Simulation summary

Calculations on La<sub>2</sub>YI<sub>3</sub> [P6<sub>3</sub>22, hexagonal] with r2SCAN+rVV10 yield a density of 6.54 g/cm³, a cohesive energy of 4.02 eV/atom and a states at Fermi level of 0.36 per eV per atom.
With DFT (r2SCAN), we obtain for substitutional Nb on the W site in AgBiW<sub>2</sub>O<sub>8</sub> [I-4, tetragonal] a room-temperature width of the acceptor's emission band of 0.55 eV and a defect's Huang-Rhys factor of 14.5.
Calculations on Hf4NiP2Te2 [P-3m1] with r2SCAN+rVV10, from the optical spectrum yield a plasma energy of the free electrons of 2.72 eV.
Calculations on ordered Ta<sub>0.5</sub>Nb<sub>0.5</sub>Al [Fm-3m, cubic] with PET-OMat-S (machine-learned potential) yield a formation energy of 0.02 eV/atom.
With DFT-PBE, we obtain for AgMnF6 [P-1] a calculated least direct gap of 0.44 eV.
With DFT-PBEsol, we obtain for WNbMo2 [Fm-3m] a density of 12.26 g/cm³, a mean distance to the nearest neighbour of 2.742 Å, a lattice constant a of 6.332 Å and a mean distance from the W site to its 8 nearest neighbours of 2.742 Å.
With DFT-PBEsol, we obtain for AgCuIn2 [P3m1] a formation energy of 0.15 eV/atom.
With DFT-PBE, we obtain for Sr<sub>2</sub>Sb<sub>2</sub>O<sub>2</sub>Se<sub>3</sub> [C2/m, monoclinic] a density of 5.17 g/cm³, an energy above competing phases of -28 meV/atom and a cohesive energy of 4.04 eV/atom.
With DFT-PBEsol, we obtain for NaSnN [P6<sub>3</sub>mc, hexagonal] a shear modulus (Hill average) of 34.23 GPa, a Young's modulus (Hill average) of 85.78 GPa, an elastic constant C11 of 161.7 GPa, an elastic constant C12 of 39.67 GPa and an elastic constant C13 of 14.64 GPa.
Calculations on L21 HfPd<sub>2</sub>Al with DFT (r2SCAN) yield a density of states within about 0.2 eV of the Fermi level of 0.547 states/eV per atom and a mean Fermi velocity of 4.950 10⁵ m/s.
With DFT (r2SCAN), we obtain for HfSiC<sub>2</sub> [P-4m2, tetragonal] (-0.75% (001) biaxial strain) an energy relative to the unstrained cell of 1.378 meV/atom and a mean in-plane stress, positive in tension of -2.226 GPa.
Calculations on GdLu<sub>2</sub>ScAl<sub>4</sub> [P4/mmm, tetragonal] with DFT (r2SCAN) yield a calculated band gap of 0.00 eV.